DFT results

compound	symmetry	system	functional	remark	formation energy (EF = Eg/2) [eV]
hexagonal AcCl3	P63/m	Cu interstitial defect (Cu_{i}), optimal growth conditions for forming the defect	r2SCAN+rVV10 with HSE06 band edges	further charges may be stable	1.27
MgCdSi2As4	I-4	Al on Si's site, site 2b at 0 0 0.5, in the growth that favours it most	r2SCAN with HSE06 band edges	-	0.17
orthorhombic Na2CuH3	Cmce	Sr at the Na position (Sr_{Na}), 8f (0, 0.05, 0.15), at equilibrium with the competing phases the host would decompose into	r2SCAN with HSE06 band edges	further charges may be stable	0.95
tetragonal Be5Te3Se2	I-4m2	F at the Te position (F_{Te}), defect at 4f (0, 0.5, 0.64), synthesis conditions under which it forms most readily	r2SCAN with HSE06 band edges	-	2.38